Simulation summary

orthorhombic BeGeN<sub>2</sub> (Pna2<sub>1</sub>) (carriers: electrons) was studied in HSE06, where its HSE06 conduction-band effective mass in the light-mass direction equals 0.33 mₑ, its HSE06 conduction-band effective mass in the heavy-mass direction equals 0.42 mₑ, its assured HSE06 electron DOS effective mass equals 0.37 mₑ, its electron complexity factor (HSE06) equals 1, its assured electron complexity factor (HSE06) equals 1 and its minimum same-k energy spacing from the lowest conduction band to the next near the conduction band minimum in HSE06 equals 1.28 eV.